Li8Mn3Si4O15 in P21 by r2SCAN+U -> conventional cell volume (60 atoms) 620.4 Å³
CaVO3 in P-1 by r2SCAN+U -> unit cell volume (Z = 2) 119.0 Å³